{"formula": "BaTiSi3O9", "sg": "P-6c2", "case": "neutral Si vacancy, Si-rich", "xc": "r2SCAN", "formation energy [eV]": 12.65}
{"formula": "Al8 Co3 Mg1 O16", "sg": "P-4m2", "case": "neutral missing oxygen atom (VO), O-rich regime", "xc": "r2SCAN+U", "formation energy [eV]": 6.66}
{"formula": "Si2 Ta2 W1", "sg": "P4/mbm", "case": "neutral missing tantalum atom (VTa), 30-atom supercell, referenced to the pure elements", "xc": "HSE06", "remark": "doubtful: it includes the strain energy of another functional's geometry", "formation energy [eV]": 1.88}
{"formula": "Al8N7P", "sg": "Cm", "case": "neutral N vacancy (site 1 of 7), 32-atom cell, from the pure elements", "xc": "HSE06", "remark": "doubtful: it includes the strain energy of another functional's geometry", "formation energy [eV]": 5.55}
{"formula": "ordered AlAs0.375Sb0.625", "sg": "Pm", "case": "neutral arsenic antisite on the antimony site (AsSb) (site 1 of 4), 64-atom supercell, referenced to the pure elements", "xc": "r2SCAN", "formation energy [eV]": -0.69}
{"formula": "In4Ga4SSe7", "sg": "P1", "case": "neutral Se interstitial, 32-atom cell, from the pure elements", "xc": "LDA", "remark": "doubtful: it includes the strain energy of another functional's geometry", "formation energy [eV]": 0.36}
{"formula": "Ge6 S3 Se2 Te1", "sg": "Cm", "case": "neutral tellurium antisite on the selenium site (TeSe) (site 2 of 2), 36-atom supercell, referenced to the pure elements", "xc": "HSE06", "remark": "doubtful: it includes the strain energy of another functional's geometry", "formation energy [eV]": 0.60}
{"formula": "Cu1 Ge2 P3", "sg": "Imm2", "case": "neutral missing copper atom (VCu), 30-atom supercell, referenced to the pure elements", "xc": "r2SCAN", "formation energy [eV]": 1.36}